- Zn3Li (P63/mmc): DFT-PBE mean linear thermal expansion coefficient at 300 K 29.28 10⁻⁶/K, mean Grüneisen parameter at 300 K 1.877, heat capacity at constant pressure at 300 K 97.84 J/(mol K), entropy at 298.15 K 138.44 J/(mol K)
- Sc2GeF8 (Imm2): r2SCAN+rVV10, harmonic, at constant volume harmonic heat capacity at 298 K by r2SCAN 232 J/(mol K)
- rock-salt RbI: DFT-PBEsol mean linear thermal expansion coefficient at 300 K 41.54 10⁻⁶/K, mean Grüneisen parameter at 300 K 1.622, heat capacity at constant pressure at 300 K 52.54 J/(mol K), entropy at 298.15 K 118.24 J/(mol K); vs expt.: linear thermal expansion coefficient 43 10⁻⁶/K (NaCl type), Grüneisen parameter 1.447 (rock salt, single crystal, 300 K), heat capacity 53.18 J/(mol K) (298 K), standard entropy 118 J/(mol K) (cubic, 298 K)
- CsInSn2Te6 (P1), element: Cs: a learned potential, harmonic, on a structure that the potential relaxed and DFT didn't ratio of the lowest phonon gap's upper edge to its lower (1 if there is no gap) by a learned potential 1.49, zero-point energy by a learned potential 18.2 meV per atom, vibrational entropy at 298 K by a learned potential 501 J/(mol K), mean frequency of Cs's vibrations by a learned potential 43 cm⁻¹
- Cu (Fm-3m): DFT-PBEsol (remark: doubtful) heat capacity at constant pressure at 300 K 24.17 J/(mol K), entropy at 298.15 K 30.97 J/(mol K); vs expt.: heat capacity 24.5 J/(mol K) (solid), standard entropy 33.3 J/(mol K) (from free-energy function at 298.15 K)
- BeZrSi (P63/mmc): PBEsol, quasi-harmonic to first order, at constant pressure heat capacity at constant pressure at 300 K by PBEsol 59.1 J/(mol K)
- LiCaSb (P4/nmm): a learned potential, harmonic, on a structure that the potential relaxed and DFT didn't ratio of the lowest phonon gap's upper edge to its lower (1 if there is no gap) by a learned potential 1.13, zero-point energy by a learned potential 35.7 meV per atom, vibrational entropy at 298 K by a learned potential 95.7 J/(mol K)
- LiMnCrO4 (Imma): PBEsol, harmonic, at constant volume harmonic heat capacity at 298 K by PBEsol 123.9 J/(mol K)
- rock-salt NbC (Fm-3m): PET-OMAD-S (machine-learned potential) mean linear thermal expansion coefficient at 300 K 8.655 10⁻⁶/K, mean Grüneisen parameter at 300 K 2.417, heat capacity at constant pressure at 300 K 38.50 J/(mol K), entropy at 298.15 K 40.62 J/(mol K); vs expt.: linear thermal expansion coefficient 6.7 10⁻⁶/K (fcc), heat capacity 37.35 J/(mol K) (NaCl type, ceramic, 293 K), standard entropy 35.4 J/(mol K) (298 K)
- Ba(OH)2·H2O (Pm): r2SCAN+rVV10, quasi-harmonic to first order, at constant pressure heat capacity at constant pressure at 300 K by r2SCAN 118.4 J/(mol K)
- AlGa2P2As (I-4m2): PET-OMAD-S (machine-learned potential) lowest optical phonon at the zone centre (negative if imaginary) 79.22 cm⁻¹, mean linear thermal expansion coefficient at 300 K 4.673 10⁻⁶/K, mean Grüneisen parameter at 300 K 0.604, heat capacity at constant pressure at 300 K 132.48 J/(mol K), entropy at 298.15 K 164.04 J/(mol K)
- cubic HgF2: DFT-PBEsol lowest optical phonon at the zone centre (negative if imaginary) 193.4 cm⁻¹, entropy at 298.15 K 101.19 J/(mol K)